Simulation summary

YCrO<sub>3</sub> (yttrium chromite) (R-3c, #167) | r2SCAN+U (remark: has imaginary modes; without LO-TO splitting) | highest Γ-point phonon frequency 751 cm-1
HfCo<sub>5</sub> (Cmmm, #65) | SevenNet-0 (machine-learned potential) | lowest q = 0 optical phonon frequency ν<sub>opt</sub> (minus sign if imaginary) 96.26 cm-1
Ni<sub>8</sub>Al<sub>2</sub>Sb (C2/m, #12) | r2SCAN | d<sub>NN</sub>(Ni–Al) 2.41 Å | distance between nearest nickel atoms 2.41 Å | d<sub>NN</sub>(Ni–Sb) 2.51 Å
TiNb<sub>5</sub>Sb<sub>2</sub> (P-4m2, #115) | r2SCAN | DOS at E<sub>F</sub> with SOC 0.97 per eV per atom
Rb2MgVF6 (Fm-3m) | r2SCAN+U | site-projected magnetic moment of V 2.30 μB
Cu<sub>6</sub>ZnGa<sub>2</sub> (C2/m, #12) | r2SCAN | ε″ (interband, 0.5 eV) 50 | ε″ (interband, 0.75 eV) 17 | ε″ (interband, 1 eV) 8.0 | ε″ (interband, 1.25 eV) 5.5 | ε″ (interband, 1.5 eV) 6.8 | ε″ (interband, 2 eV) 10
CoMn7 (Fm-3m) | TM (remark: not the ground state; doubtful: it includes the strain energy of another functional's geometry) | formation energy 0.09 eV per atom
(110)-oriented ScMnAu<sub>4</sub> surface (P4/mmm, #123) | r2SCAN | specific surface energy 1.07 J m-2